## Bi3 Mn4 N1 O15 [P312]
r²SCAN+U+rVV10 results
net moment: 0.00 μB per formula unit

## Ir4 Sc11 [Fm-3m]
DFT-r2SCAN results
net moment: 0.00 μB per formula unit

## Bi2 Ni1 Pd1 Sr1 [P2_1/m]
r²SCAN+rVV10 results
net moment: 0.00 μB per formula unit

## Mn2 Pt9 W1 [P4/mmm]
DFT-r2SCAN results
net moment: 0.00 μB per formula unit